Computed values

Al2Mg3S5Se (R3) by SevenNet-l3i5 (machine-learned potential) (remark: without LO-TO splitting) => highest optical phonon frequency at Γ 421 cm^-1